{"formula": "Fe2RhGa intermetallic", "sg": "F-43m, #216", "xc": "r2SCAN", "atomic volume [A^3/atom]": 12.8}
{"formula": "Cs3ZrOF5", "sg": "I4mm, #107", "xc": "r2SCAN", "distance to the convex hull [meV/atom]": 36, "energy of cohesion [eV/atom]": 4.83, "mass per unit volume [g/cm³]": 4.31}
{"formula": "double perovskite LiSm2OsO6", "case": "(001) surface, half a plane of Sm2O2 termination above 2 O, LiOs, 2 O, Sm2O2 and 2 O, from the bulk band edges", "xc": "r2SCAN", "remark": "4f levels left out", "surface ionisation energy [eV]": 3.03}
{"formula": "Mg5Zr intermetallic", "sg": "P4/mmm, #123", "xc": "r2SCAN", "average net Bader charge per Mg atom [e]": 0.30, "average net Bader charge per Zr atom [e]": -1.51}
{"formula": "CsLaTe3O8", "sg": "P-1, #2", "xc": "r2SCAN", "distance to the convex hull [meV/atom]": 0.0, "energy of cohesion [eV/atom]": 4.43, "mass per unit volume [g/cm³]": 5.40, "ΔH_f (incl. SOC) [eV/atom]": -1.795}
{"formula": "Tl2ErInI6 (thallium erbium indium iodide)", "sg": "R3, #146", "xc": "r2SCAN+rVV10", "m*_DOS (electrons) [m_0]": 4.1, "N_c at room temperature [cm⁻³]": 2.1e+20, "splitting between the lowest and second-lowest conduction bands [eV]": 0.10, "valence-band hole effective mass [m_0]": 0.91, "valence-band density-of-states effective mass [m_0]": 0.94, "N_V (300 K) [cm⁻³]": 2.3e+19}
{"formula": "MgCdSn2As4", "sg": "I-4", "case": "(110) surface, ending in CdSnAs2 over MgSnAs2, from the bulk band edges", "xc": "r2SCAN+rVV10", "surface ionisation energy [eV]": 5.30}
{"formula": "NaCu2PSe2S2", "sg": "Fmm2, #42", "xc": "r2SCAN+D3(BJ)", "remark": "doubtful", "hole effective mass m_h* harmonically averaged over directions [m_0]": 0.676}